Calculated properties

We ran r²SCAN+U shifted to the HSE06 gap on Pb₂NiNpO₈ in Cmmm, #65 and found that its theoretical onset above band gap is 0.59 eV, its onset of direct absorption at 10 per μm is 3.52 eV, its direct absorption at 589 nm is 0.00 per μm and its efficiency of an ideal solar cell 0.5 μm thick by direct absorption is 4.0 %.
When Cs₂LiNp₃O₁₂ in R-3m, #166 is calculated with r²SCAN shifted to the HSE06 gap, the theoretical onset above band gap is 0.50 eV, the onset of direct absorption at 10 per μm is 3.31 eV, the direct absorption at 589 nm is 0.00 per μm and the efficiency of an ideal solar cell 0.5 μm thick by direct absorption is 3.3 %.
We ran r²SCAN+rVV10 shifted to the HSE06 gap on ZrSnSeS₃ in Pmn2₁, #31 and found that its theoretical onset above band gap is 0.70 eV, its onset of direct absorption at 10 per μm is 2.06 eV, its direct absorption at 589 nm is 10 per μm and its efficiency of an ideal solar cell 0.5 μm thick by direct absorption is 14.0 %.
We ran r²SCAN+rVV10 shifted to the HSE06 gap on HfS₂ in R-3m, #166 and found that its theoretical onset above band gap is 1.19 eV, its onset of direct absorption at 10 per μm is 3.04 eV, its direct absorption at 589 nm is 0.00 per μm and its efficiency of an ideal solar cell 0.5 μm thick by direct absorption is 2.6 %.
We ran r²SCAN shifted to the HSE06 gap on Ti₃Pd₄As₄ in I-42m, #121 and found that its theoretical onset above band gap is 0.40 eV, its onset of direct absorption at 10 per μm is 1.81 eV, its direct absorption at 589 nm is 55 per μm and its efficiency of an ideal solar cell 0.5 μm thick by direct absorption is 22.6 %.
We ran r²SCAN shifted to the HSE06 gap on NaFeTiS₃ in P2₁/m, #11 and found that its theoretical onset above band gap is 0.12 eV, its onset of direct absorption at 10 per μm is 1.70 eV, its direct absorption at 589 nm is 22 per μm and its efficiency of an ideal solar cell 0.5 μm thick by direct absorption is 27.5 %.
We ran r²SCAN+rVV10 shifted to the HSE06 gap on CsAuI₆ in P-1, #2 and found that its theoretical onset above band gap is 0.34 eV, its onset of direct absorption at 10 per μm is 1.86 eV, its direct absorption at 589 nm is 24 per μm and its efficiency of an ideal solar cell 0.5 μm thick by direct absorption is 21.7 %.
We ran r²SCAN+rVV10 shifted to the HSE06 gap on Cs2K2HgAs2 in R-3m and found that its theoretical onset above band gap is 0.68 eV, its onset of direct absorption at 10 per μm is 2.28 eV, its direct absorption at 589 nm is 2.3 per μm and its efficiency of an ideal solar cell 0.5 μm thick by direct absorption is 15.9 %.
When YMoN₃ in P2₁/m, #11 is calculated with r²SCAN shifted to the HSE06 gap, the theoretical onset above band gap is 0.15 eV, the onset of direct absorption at 10 per μm is 2.69 eV, the direct absorption at 589 nm is 1.5 per μm and the efficiency of an ideal solar cell 0.5 μm thick by direct absorption is 20.8 %.
When Na₂Pb₃ThSe₆ in C2/m, #12 is calculated with r²SCAN shifted to the HSE06 gap with spin–orbit coupling, the theoretical onset above band gap is 0.18 eV, the onset of direct absorption at 10 per μm is 2.51 eV, the direct absorption at 589 nm is 1.2 per μm and the efficiency of an ideal solar cell 0.5 μm thick by direct absorption is 21.0 %.
We ran r²SCAN+rVV10 shifted to the HSE06 gap on CsAgCeBr₆ in P-31c, #163 and found that its theoretical onset above band gap is 0.11 eV, its onset of direct absorption at 10 per μm is 2.07 eV, its direct absorption at 589 nm is 21 per μm and its efficiency of an ideal solar cell 0.5 μm thick by direct absorption is 15.0 %.